First-principles data

MnPd2 (C2/m)
functional: hybrid DFT (HSE06)
remark: not the ground state
N(E) within ~0.2 eV of E_F: 0.251 states/eV per atom
spin polarisation of the electronic states near the Fermi level: -13.45 %
largest local spin magnetic moment μ_spin: 4.469 μ_B
observed: MnPd2 (orthorhombic, Pnma): ordered moment 4 μB (powder, for Mn, sample with 32 at% Mn, neutron diffraction)